Simulation summary

a-Si0.51Al0.39Zr0.1O0.92N0.59; r2SCAN+rVV10 (remark: a learned potential made the glass); density 3.22 g/cm³
Ta3Ba7O15 [P1, No. 1]; r2SCAN; bulk over shear modulus 2.62; longitudinal sound speed 4.21 km/s; transverse sound speed 2.12 km/s; mean sound speed 2.37 km/s; Debye temperature 277 K; minimum lattice thermal conductivity 0.72 W/(m K)
MoOF3 (molybdenum oxytrifluoride) [Imm2, No. 44], temperature: 300; Boltzmann equation in the hybrid HSE06+D3 (remark: without scattering by spins); mean lattice thermal conductivity at 300 K by the Boltzmann equation in HSE06 3.24 W/(m K); lattice thermal conductivity in its worst direction at 300 K by the Boltzmann equation in HSE06 1.59 W/(m K); ratio of the best direction's lattice thermal conductivity to the worst's at 300 K by the Boltzmann equation in HSE06 4.13
ordered PbMg0.5Zn1.5S3 [Pm, No. 6]; PBE0-1/3; calculated band gap 3.38 eV
cubic double perovskite barium magnesium tungstate, O vacancy (V_O), under the most favorable growth conditions for the defect; r2SCAN with HSE06 band edges (remark: further charges may be stable); formation energy with Fermi level in mid gap -0.63 eV
LiRb2PO4 [Cmc2_1, No. 36], electron transport; HSE06+SOC; Seebeck coefficient at 900 K (doping 1e+18 per cm³) -537 μV/K; Seebeck coefficient at 900 K (doping 1e+19 per cm³) -340 μV/K; Seebeck coefficient at 900 K (doping 1e+20 per cm³) -158 μV/K
film of W2B (101) on AlSb (110); r2SCAN+rVV10 (remark: this method failed a lab check: work of separation); work of separation 2.74 J/m²
ZnCu2SiTe2S2 [C2, No. 5]; r2SCAN+SOC (remark: The undoped crystal's own electrons and holes change the coefficient by 10 μV/K or more up to 10¹⁸ per cm³ at 900 K, and the second set's often at heavier doping and lower temperature too. Those values hang on the gap, and on giving electrons and holes the same relaxation time. r2SCAN usually makes a gap too narrow. HSE06 gives these bands a gap of 1.66 eV); undoped Seebeck coefficient with scattering by density of states (600 K) -838 μV/K; undoped Seebeck coefficient with scattering by density of states (900 K) -564 μV/K